Calculated properties

Compound; Space group; Method; Unit cell volume [Å³]; Number of atoms in the cell
Ag3SbS2TeSe; #1; PET-OMAD-S (machine-learned potential); 205.3; 8
Ca6Zn2In intermetallic; #71; r2SCAN+rVV10; 1115; 36